Computed values

With r2SCAN, we obtain for Y2Ni2Sn (Cmmm) an elastic modulus c11 of 111 GPa, an elastic modulus c12 of 76.2 GPa, an elastic modulus c13 of 84.2 GPa, an elastic modulus c22 of 160 GPa, an elastic modulus c23 of 54.4 GPa and an elastic modulus c33 of 114 GPa. With r2SCAN, we obtain for TaAl intermetallic (#65) an elastic modulus c44 of 95.0 GPa, an elastic modulus c55 of 142 GPa and an elastic modulus c66 of 164 GPa. Calculations on calcium magnesium oxide (CaMgO2) (#62) with r2SCAN yield an elastic modulus c44 of 52.0 GPa, an elastic modulus c55 of 66.8 GPa and an elastic modulus c66 of 66.9 GPa. With r2SCAN+U, we obtain for BaV8O16 (P-1) an elastic modulus c44 of 21.4 GPa, an elastic modulus c55 of 75.8 GPa, an elastic modulus c66 of 88.4 GPa, an elastic modulus c14 of -10.1 GPa, an elastic modulus c15 of 2.3 GPa and an elastic modulus c16 of 0.6 GPa. Calculations on LaY2Rh intermetallic (#62) with r2SCAN yield an elastic modulus c11 of 93.8 GPa, an elastic modulus c12 of 35.0 GPa, an elastic modulus c13 of 41.0 GPa, an elastic modulus c22 of 67.5 GPa, an elastic modulus c23 of 36.0 GPa and an elastic modulus c33 of 82.2 GPa. With r2SCAN, we obtain for B2 Ba2 Cd1 O6 (#12) an elastic modulus c44 of 19.4 GPa, an elastic modulus c55 of 26.6 GPa, an elastic modulus c66 of 49.8 GPa, an elastic modulus c15 of 11.3 GPa, an elastic modulus c25 of 0.6 GPa and an elastic modulus c35 of -0.7 GPa. Calculations on B3 H12 N2 Rb1 (#14) with r2SCAN yield an elastic modulus c44 of 4.8 GPa, an elastic modulus c55 of 5.7 GPa, an elastic modulus c66 of 8.1 GPa, an elastic modulus c15 of 3.8 GPa, an elastic modulus c25 of 1.8 GPa and an elastic modulus c35 of 0.4 GPa. With r2SCAN, we obtain for Ti2Co2Ni2GaAl (P-4m2) an elastic modulus c11 of 337 GPa, an elastic modulus c12 of 62.5 GPa, an elastic modulus c13 of 131 GPa, an elastic modulus c33 of 269 GPa, an elastic modulus c44 of 137 GPa and an elastic modulus c66 of 68.9 GPa. Calculations on Ru4Ir5 (I4/mmm) with r2SCAN yield an elastic modulus c11 of 709 GPa, an elastic modulus c12 of 140 GPa, an elastic modulus c13 of 239 GPa, an elastic modulus c33 of 612 GPa, an elastic modulus c44 of 292 GPa and an elastic modulus c66 of 189 GPa. With r2SCAN, we obtain for B3 Bi1 O6 (#29) an elastic modulus c44 of 106 GPa, an elastic modulus c55 of 117 GPa and an elastic modulus c66 of 90.4 GPa. With r2SCAN+rVV10, we obtain for In1 S4 Sb1 (#10) an elastic modulus c11 of 125 GPa, an elastic modulus c12 of 35.1 GPa, an elastic modulus c13 of 11.0 GPa, an elastic modulus c22 of 128 GPa, an elastic modulus c23 of 12.0 GPa and an elastic modulus c33 of 28.2 GPa. Calculations on tetragonal TiSnO3 with r2SCAN yield an elastic modulus c11 of 190 GPa, an elastic modulus c12 of 89.7 GPa, an elastic modulus c13 of 51.2 GPa, an elastic modulus c33 of 57.7 GPa, an elastic modulus c44 of 26.6 GPa and an elastic modulus c66 of 105 GPa. Calculations on La3YPt4 intermetallic (#2) with r2SCAN yield an elastic modulus c11 of 141 GPa, an elastic modulus c12 of 69.6 GPa, an elastic modulus c13 of 75.3 GPa, an elastic modulus c22 of 141 GPa, an elastic modulus c23 of 77.3 GPa and an elastic modulus c33 of 120 GPa. Calculations on P1 S1 Se3 Y1 (#2) with r2SCAN+rVV10 yield an elastic modulus c11 of 67.0 GPa, an elastic modulus c12 of 11.9 GPa, an elastic modulus c13 of 13.6 GPa, an elastic modulus c22 of 59.5 GPa, an elastic modulus c23 of 8.2 GPa and an elastic modulus c33 of 23.5 GPa. With r2SCAN, we obtain for rhodium tin boride (Rh3SnB) (#127) an elastic modulus c11 of 313 GPa, an elastic modulus c12 of 170 GPa, an elastic modulus c13 of 159 GPa, an elastic modulus c33 of 351 GPa, an elastic modulus c44 of 62.3 GPa and an elastic modulus c66 of 86.5 GPa. With r2SCAN, we obtain for Zr5TiIn3 intermetallic (#193) an elastic modulus c11 of 181 GPa, an elastic modulus c12 of 93.4 GPa, an elastic modulus c13 of 43.6 GPa, an elastic modulus c33 of 203 GPa and an elastic modulus c44 of 45.9 GPa. With r2SCAN+rVV10, we obtain for C12H24AgI3S6 (#12) an elastic modulus c46 of -1.1 GPa. With r2SCAN, we obtain for ordered LaGa0.125Al0.875O3 (#221) an elastic modulus c11 of 360 GPa, an elastic modulus c12 of 136 GPa and an elastic modulus c44 of 162 GPa. Calculations on La4In intermetallic (#87) with r2SCAN yield an elastic modulus c16 of -3.7 GPa. Calculations on Y4Au2In5 intermetallic (#10) with r2SCAN yield an elastic modulus c46 of 2.7 GPa. With r2SCAN, we obtain for Ca1 H2 O7 P2 (#15) an elastic modulus c11 of 114 GPa, an elastic modulus c12 of 30.8 GPa, an elastic modulus c13 of 44.3 GPa, an elastic modulus c22 of 93.6 GPa, an elastic modulus c23 of 35.8 GPa and an elastic modulus c33 of 56.3 GPa. With r2SCAN+U, we obtain for Cs1 F2 Fe1 H1 O4 P1 (#20) an elastic modulus c11 of 90.1 GPa, an elastic modulus c12 of 30.8 GPa, an elastic modulus c13 of 32.6 GPa, an elastic modulus c22 of 68.7 GPa, an elastic modulus c23 of 33.9 GPa and an elastic modulus c33 of 101 GPa. With r2SCAN+rVV10, we obtain for C18H22N4O4 (#2) an elastic modulus c44 of 15.4 GPa, an elastic modulus c55 of 13.3 GPa, an elastic modulus c66 of 31.8 GPa, an elastic modulus c14 of 11.8 GPa, an elastic modulus c15 of -5.2 GPa and an elastic modulus c16 of -18.2 GPa. With r2SCAN, we obtain for Y2PdSn3 intermetallic (#8) an elastic modulus c44 of 32.1 GPa, an elastic modulus c55 of 31.6 GPa, an elastic modulus c66 of 31.2 GPa, an elastic modulus c15 of -7.4 GPa, an elastic modulus c25 of 10.0 GPa and an elastic modulus c35 of -5.4 GPa.